Simulation summary

We ran DFT-r2SCAN on NiSnSb2 [Immm] and found that its shear modulus is 36 GPa and its E is 93 GPa.
We ran DFT-r2SCAN on Ni2Pd2Pt5 [I4/mmm] and found that its shear modulus is 81 GPa and its E is 217 GPa.